Calculated properties

According to r²SCAN, half-Heusler MnPtSn (F-43m) has a total magnetic moment of 4.0 μB per formula unit.
According to rev-vdW-DF2, Tl2Se (P-3m1) has a total spin moment per formula unit of 0.00 μB.
According to r2SCAN+rVV10, BaSrNI (P2/m) has a total spin moment of 0.00 μB per formula unit.
At the PBE level, ScCr5Sn2C2 (I4/mmm) (remark: another spin order may be lower) shows a net moment per formula unit of 9.06 μB.
At the r²SCAN level, Zr5B2Te (I4/mcm) shows a magnetic moment of 0.6 μB per formula unit.
According to r2SCAN+U, CuMg30MnO32 (P4/mmm) has a magnetic moment of 4.00 μB/formula unit.
At the r2SCAN+rVV10 level, LaBe2B2O6F (Pmn21) shows a magnetic moment of 0.00 μB/formula unit.
According to r²SCAN, NaBiO3 (R3c) has a total spin moment per formula unit of 0.00 μB.
At the r2SCAN+rVV10 level, BaCa2Cl6 (C2/c) shows a total magnetization per formula unit of 0.00 μ_B.
According to r²SCAN, Ba2HfRuSiO3 (P4/nmm) has a magnetic moment of 0.00 μB/formula unit.
According to r²SCAN, Sc2ZnGa2 (C2/m) has a magnetic moment of 0.55 μB/formula unit.
According to r²SCAN, Pt4Cu3Sb (I4/mmm) has a net moment per formula unit of 0.00 μB.